Computed values

SnZn2SeS2 in C2/m; r²SCAN+rVV10; conventional cell volume: 519.7 Å³; number of formula units Z: 4; volume per atom: 21.65 Å³
Zr(SO4)2 in Pnma; DFT-r2SCAN; cell volume V (Z = 4): 517.9 Å³; volume per atom: 11.77 Å³
Ba2Ge in Fm-3m; DFT-r2SCAN; unit cell volume: 515.5 Å³; number of formula units Z: 4
AlB3N4 in P-4m2; DFT (LDA); unit-cell volume (Z = 1): 54.11 Å³